{"compound": "ZnMnSbF₇", "space_group": "#1", "method": "r²SCAN+rVV10", "maximum on-site magnetic moment [Bohr magnetons]": 4.16, "magnetic polarization J [T]": 0.00, "lowest energy among non-FM spin configurations, referenced to FM [meV per magnetic atom]": -1}